r2SCAN predicts that largely disordered Ba on amorphous HfO2 with 2 O/nm² between them (remark: a learned potential made the glass) has a work function of the separated electrode of 2.474 eV and an unrelaxed work of separation of 2.887 J/m2.
r2SCANh predicts that tetragonal Co2WSi3 (P-4m2, tetragonal) ((001) plane strained biaxially by +1.6%, remaining dimensions unchanged) has a calculated band gap of 0.85 eV.
r2SCAN predicts that monoclinic Ca2Ga2GeO7 (P21, monoclinic) has a stiffness matrix element C46 of -7.8 GPa.
r2SCAN predicts that Sc3TiRu4 (Im-3m) has a ΔHf of -0.63 eV per atom.
r2SCAN+rVV10 gives triclinic C13H14BrNO2S2 (P-1, triclinic) a density-of-states mass of conduction electrons of 3.2 m_0, an effective density of states in the conduction band at 300 K of 1.4e+20 per cm³, a gap to the next-higher conduction band of 0.28 eV, a hole eff. mass of 13 m_0, a valence-band density-of-states effective mass of 12 m_0 and a valence band effective density of states Nv at 300 K of 1e+21 per cm³.
r2SCAN predicts that trigonal Hf3V8Sn (P3m1, trigonal) has a density of states at the Fermi level of 1.02 per eV per atom.
PBEsol gives trigonal NaCuCdS2 (P3m1, trigonal) (remark: doubtful: the gap is so narrow that the bands may be crossed or inverted) a calculated band gap of 0.11 eV.
r2SCAN predicts that orthorhombic IrAl2 (Cmcm, orthorhombic) has an Ir 5d projected DOS at the Fermi level (states/eV per Ir atom) of 0.17 and an Al 3p projected DOS at the Fermi level (states/eV per Al atom) of 0.13.
r2SCAN+U predicts that SrFeO2I (C2/m) has an absolute local spin moment on Fe including SOC of 3.81 μB.
r2SCAN predicts that the (001) surface plane of orthorhombic Rb2ZnH4 (Pnma, orthorhombic) (Rb termination above 2 H, from the bulk band edges) has a conduction band minimum below the vacuum level of -0.24 eV.
r2SCAN predicts that rhombohedral Sc4Ni2CuZn (R-3m, rhombohedral) has a shear modulus of elasticity of 42.3 GPa, a modulus of elasticity in tension of 112 GPa, a Poisson's ratio ν of 0.32, a D_calc of 5.33 g/cc, a B of 102 GPa and a universal anisotropy index (5G_V/GR + KV/KR − 6) of 0.03.
mBEEF predicts that trigonal HfPd2O6 (P-31m, trigonal) has a conduction-band effective mass of 0.63 m_0.
r2SCAN+rVV10 gives orthorhombic Na3GaAs2 (Ibam, orthorhombic) a stiffness matrix element C44 of 11.9 GPa, a stiffness matrix element C55 of 21.4 GPa and a stiffness matrix element C66 of 21.2 GPa.
r2SCAN predicts that orthorhombic RaCaSn (Pnma, orthorhombic) has a hull distance of 0.0 meV per atom, a cohesive energy (E_coh) of 3.01 eV per atom, a D_calc of 5.32 g/cc and a formation enthalpy with spin-orbit coupling of -0.749 eV per atom.
HSE06 predicts that trigonal BaCdO2 (P3121, trigonal) (same cell size and shape as BaZnO2) has a calculated band gap of 3.26 eV.
LDA predicts that Zr3S2Se4 (R3) (at 0.5 GPa) has a V/N of 22.6 Å³ per atom.
r2SCAN predicts that L12 Pt3Cu (Pm-3m) has a calculated fundamental gap including spin–orbit effects of 0.00 eV.
r2SCAN gives cubic HfCoNiAl (F-43m, cubic) an absolute local spin moment on Co including SOC of 1.44 μB, an absolute local spin moment on Ni including SOC of 0.64 μB and a net spin moment with SOC of 1.98 μB per formula unit.
r2SCAN+rVV10 predicts that the (011) surface of Sr2P2Se6 (P21/c) has an E_surf of 0.37 J/m2.
r2SCAN predicts that the point defect Ba_Zn (q = 0) in rhombohedral Ba3ZnO4 (R-3c, rhombohedral) (calculated in a cell of 32 atoms) has an average outward relaxation of the first-neighbor shell around the defect of 0.219 Å and a maximum change in position of a host atom of 0.298 Å.
rev-vdW-DF2 predicts that Mo4S3SeTe4 (P3m1) (-1.5% biaxial strain in the (0001) plane) has a strain component in the direction normal to (0001) of 0.717 %.
HSE06 + spin-orbit coupling gives monoclinic Ag2CdSiTeSe3 (Cm, monoclinic) a 900 K conductivity-to-relaxation-time ratio (undoped) of 0.0048 ×10¹⁸ per Ω m s.
HSE06 predicts that cubic SrPdAg4 (F-43m, cubic) has a ΔHf of -0.21 eV per atom.
r2SCAN predicts that tetragonal Sc5Ga2Si (I4/mcm, tetragonal) has a principal component of the electric field gradient at the gallium site of -4.33 ×10²¹ V/m², an asymmetry parameter of the electric field gradient at Ga of 0.94, an absolute value of eQV_zz/h at the gallium nucleus of 17.9 MHz, a position of the highest-frequency peak in the gallium NQR spectrum of 10.2 MHz, a principal component of the electric field gradient at the silicon site of 0.76 ×10²¹ V/m² and an asymmetry parameter of the electric field gradient at Si of 0.00.